Simulation summary

1. Fm-3m LaH2(111) on R-3m KErS2(0001): r2SCAN+rVV10 closest atomic contact across the interface 2.83 Å, interface dipole potential step ΔV 1.45 eV
2. ScNbO₄ (Pnc2, no. 30), titanium at the niobium position: r2SCAN with HSE06 band edges 0–0 transition energy for electron capture starting from charge state 0 3.82 eV
3. Sc₄C₂F (R-3m, no. 166): r2SCAN computed energy gap 0.00 eV
4. double perovskite Ca₂NiOsO₆, 189Os Mössbauer spectrum: r2SCAN Os Mössbauer isomer shift with respect to the ¹⁸⁹Ir source -0.89 mm/s
5. Li₂GeF₆ (P4₂/mnm, no. 136), oxygen at the fluorine position, 4f position, fractional coordinates 0.28, 0.28, 0: r2SCAN with HSE06 band edges zero-phonon energy for hole capture at a centre of charge -1 4.66 eV, Franck-Condon shift d_FC for capture of a hole by a center of charge -1 1.90 eV, ⟨ħω⟩ (h⁺ capture, initial q = -1) 68 meV, lower limit on the Huang–Rhys factor for hole capture by a center of charge -1 27.9, classical nonradiative hole-trapping barrier (defect charge -1 before capture) 1.01 eV, vertical emission energy for radiative hole capture by the -1 state 2.76 eV
6. PtCo₃Al₄ (Im-3m, no. 229): LDA magnetization M 0.11 μ_B/atom
7. Ti₄GeC₃ MAX phase: r2SCAN bulk resistivity times mean free path along the axis where the product is largest 16.8 ×10⁻¹⁶ Ω m²
8. Sm₄AlSe₂ (Cmcm, no. 63): r2SCAN+rVV10 (remark: 4f moments left out) largest local moment 0.07 Bohr magnetons, J_s 0.00 T, absolute value of the spin polarization at E_F 0.00 %